Computed values

In experiments on unstrained ZnO (zinc blende, F-43m), the band gap is 3.27 eV. When ZnO in F-43m (-3% biaxial strain in the (111) plane) is calculated with GW (G0W0 from PBE), the theoretical bandgap energy is 1.81 eV.
When NaAuTe (sodium gold telluride) in R-3c, no. 167 is calculated with hybrid DFT (HSE06), the theoretical bandgap energy is 2.01 eV.
We ran r²SCAN+rVV10 on Pb2ScOsO6 (lead scandium osmium oxide) in C2/m, no. 12 and found that its theoretical bandgap energy is 0.42 eV.
When InAs (sphalerite, F-43m) at ambient pressure is measured, the band gap is 0.36 eV (at Γ). We ran SCAN on zinc-blende InAs in F-43m (at 1.5 GPa) (remark: doubtful: so small a gap may close between the k-points) and found that its theoretical bandgap energy is 0.05 eV.
We ran hybrid DFT (HSE06) on BaGeN2 in Cmce, no. 64 and found that its theoretical bandgap energy is 3.47 eV.
We ran hybrid DFT (HSE06) on TlBa2NbO6 in C2/m and found that its theoretical bandgap energy is 3.62 eV.
We ran DFT (r2SCAN) on 12R-K2LiAlF6 and found that its theoretical bandgap energy is 8.60 eV.
When intermetallic AgAu in P3m1, no. 156 is calculated with DFT (r2SCAN), the theoretical bandgap energy is 0.00 eV.
Experiment gives unstrained SnO2 (rutile, P42/mnm) a band gap of 3.62 eV (298 K). We ran HSE03 on rutile SnO2 in P42/mnm (-0.5% biaxial strain in the (001) plane) and found that its theoretical bandgap energy is 2.54 eV.
We ran GW (G0W0 from r²SCAN) on sodium trithiophosphate in Cmc2_1, no. 36 and found that its theoretical bandgap energy is 5.39 eV.
When a (0001) film of Ni2In3 (about 11 Å thick, with Ag for the outermost In) is calculated with PBEsol+SOC, the theoretical bandgap energy is 0.00 eV.
We ran hybrid DFT (HSE06) on Cs2Ni3Se4 (cesium nickel selenide) in Fmmm, no. 69 and found that its theoretical bandgap energy is 1.95 eV.
We ran DFT (r2SCAN) on intermetallic NbZnGa2 in I4/mmm, no. 139 and found that its theoretical bandgap energy is 0.00 eV.
When KAlGe in P-6m2 is calculated with evGW0, the theoretical bandgap energy is 0.78 eV.
In experiments on unstrained V (Im-3m), the band gap is 0 eV (a metal, no gap). When body-centered cubic vanadium metal (+1.5% biaxial strain in the (110) plane) is calculated with optB88-vdW, the theoretical bandgap energy is 0.00 eV.
When Co2Pd2Cu in P41212 is calculated with DFT (r2SCAN), the theoretical bandgap energy is 0.00 eV.